[r²SCAN] Ti₃Rh₂Sn₃ (P-62m): unit cell volume (Z = 1) = 142.6 Å³
[r²SCAN] Hf₆IrGa₂ (I4/mcm): unit cell volume = 701.3 Å³, number of formula units Z = 4
[SevenNet-l3i5 (machine-learned potential)] Ba₃Fe₂GeO₉ (P-3m1): volume of the conventional unit cell (15 atoms) = 198.1 Å³
[r²SCAN] Pb5Zr2Ti3O15 (Pmm2): cell volume V = 342.2 Å³, number of atoms in the cell = 25, volume per atom = 13.69 Å³
[PBEsol] Ni₅GaP (P4/mmm): volume of the conventional unit cell = 78.18 Å³, number of atoms in the cell = 7, volume per atom = 11.17 Å³
[PW91] RbW (Pm-3m): unit cell volume (2 atoms) = 55.34 Å³
[r²SCAN] Sc4Ga2O (I4/mmm): volume of the conventional unit cell (14 atoms) = 258.6 Å³, volume per atom = 18.47 Å³
[r²SCAN] GaAl₂B₂P₅ (R3m): cell volume V (hexagonal axes, Z = 3) = 506.2 Å³
[SevenNet-0 (machine-learned potential)] SrCuTeF (P4/nmm): volume of the unit cell = 169.8 Å³, number of formula units Z = 2
[r²SCAN] Sn₂GeC (P-4m2): unit cell volume = 87.48 Å³, number of formula units Z = 1
[optB88-vdW] MgLaCu2 (Fm-3m): cell volume = 314.6 Å³, number of atoms in the cell = 16
[PBEsol] Na₃Cu₃P₂Se₂S₆ (P1): unit-cell volume (16 atoms) = 329.5 Å³
[PET-OMAD-S (machine-learned potential)] CdZn₆O₇ (R3m): unit cell volume (hexagonal axes, Z = 3) = 517.8 Å³
[PET-OMAD-S+D3(BJ) (machine-learned potential)] trigonal selenium (remark: doubtful: it relaxed to a cell whose proportions differ from the given one's by over 8%): conventional cell volume = 67.21 Å³, number of atoms in the cell = 3, volume per atom = 22.40 Å³
[PBEsol] GaInB₂N₄ (P4/mmm): conventional cell volume = 72.35 Å³, number of atoms in the cell = 8
[r²SCAN] Y₉Ga₅S₂₁ (P6₃): cell volume = 1487 Å³, number of atoms in the cell = 70
[HSE03] TaZr₃CN₃ (Pmm2): unit cell volume = 93.72 Å³, number of formula units Z = 1
[PBEsol] Fr4HgP2 (R-3m): unit cell volume (hexagonal axes) = 938.6 Å³, number of formula units Z = 3
[r²SCAN] Ta₃Mo₅ (R-3m): volume of the conventional unit cell (hexagonal axes, Z = 3) = 393.1 Å³
[PBEsol] CaLaInSn (F-43m): cell volume (16 atoms) = 456.0 Å³
[r²SCAN] C15 ThRu₂: volume of the unit cell (Z = 8) = 444.9 Å³, volume per atom = 18.54 Å³
[EAM (force field)] CoNiAl₂ (P2₁): cell volume V (8 atoms) = 93.68 Å³
[PET-OMat-S (machine-learned potential)] AgAl₃As₂Te₂ (P-4m2): unit cell volume (8 atoms) = 218.2 Å³
[PBEsol] MgHgSe₂ (I-42d): cell volume = 438.7 Å³, number of atoms in the cell = 16, volume per atom = 27.42 Å³